## In$_{4}$P$_{3}$Bi (P-43m, #215)
AM05 results
conventional cell volume (Z = 1): 226.9 Å³

## Hf$_{3}$Si$_{3}$N$_{8}$ (P31c, #159)
DFT-PBEsol results
unit cell volume: 371.2 Å³
number of formula units Z: 2
volume per atom: 13.26 Å³

## A-type scandium oxide
PET-MAD-S 1.6 (machine-learned potential) results
volume of the unit cell: 55.08 Å³
number of atoms in the cell: 5

## Pb$_{2}$Hg$_{2}$ZnTe$_{5}$ (I-4m2, #119)
DFT-PBEsol results
unit cell volume (20 atoms): 749.3 Å³